Calculated properties

Crystal; Space group; Case; Method; Cutoff frequency for 50% of the phonon heat transport [1/cm]; Cutoff frequency for 90% of the phonon heat transport [1/cm]
Ba5CaTe6; C2/m; at 600 K; r2SCAN+rVV10; 36; 71
MgAlB₁₄; #74; at T = 600 K; r2SCAN; 201; 565
CuMnGaSe₃; #8; at T = 300 K; r2SCAN; 31; 81
Cu₂Al₂TeS₃; #5; at T = 300 K; r2SCAN; 34; 60